SrSc2ZrO6 (space group P-3m1) by PET-OMat-S (machine-learned potential) => unit cell volume 139.4 Å³, number of atoms in the cell 10
HfPtS2Se2 (space group Pm) by rev-vdW-DF2 => volume of the conventional unit cell (Z = 1) 129.7 Å³, volume per atom 21.61 Å³
Al2InGaTe3Se (space group Immm) by PET-OMat-S (machine-learned potential) => unit cell volume (16 atoms) 413.5 Å³
Cs$_{2}$SO$_{4}$ (space group Pnma) by PBE0 => volume of the unit cell (28 atoms) 583.8 Å³